At the r2SCAN level, tetragonal Cr1 Ga2 Mn1 Pd4 in P4/mmm shows a permittivity at 633 nm (ε1) of -0.27 and a permittivity at 633 nm (ε2) of 23.

According to r2SCAN, Mg2AuAl3 in P63/mmc has a permittivity at 633 nm (ε1) of -17 and a permittivity at 633 nm (ε2) of 35.

At the r2SCAN level, A15 Ta3Au in Pm-3n shows a permittivity at 633 nm (ε1) of -1.2 and a permittivity at 633 nm (ε2) of 31.

According to r2SCAN, hexagonal P1 Pt1 Yb1 in P-6m2 has a permittivity at 633 nm (ε2) of 12.